Calculated properties

Crystal	Space group	System	Theory	Cell volume per atom [Å3/atom]
Li3NbS2Se2	Cmm2	+0.8% biaxial strain in the (100) plane	PET-OMat-S (machine-learned potential)	30
Y2Pt4GaSn3	P-4m2	-	r2SCAN meta-GGA	21